Computed values

crystal; symmetry; method; largest atomic moment [μB]; magnetisation [T]; lead of parallel spins over the best other order [meV per magnetic atom]
TlMn2OF5; I222, orthorhombic; r2SCAN+U; 3.15; 0.00; -22